Calculated properties

Crystal	Space group	Method	Remark	Result
CsIO3	R3m	r²SCAN+D3(BJ)-ATM	-	average high-frequency dielectric constant 3.266; orientationally averaged refractive index in the long-wavelength limit 1.807; birefringence (ne − no) -0.118
KSrHgP	F-43m	DFT (PBEsol)	doubtful	average high-frequency dielectric constant 18.04; Tr(κL)/3 at 300 K 0.602 W/m·K; average κL at 300 K (isotopically pure) 0.603 W/m·K; orientationally averaged refractive index in the long-wavelength limit 4.247